First-principles data

crystal	symmetry	method	conventional cell volume [Å³]	number of formula units Z
MnFe4Co3	Pm	MEAM (force field)	92.74	1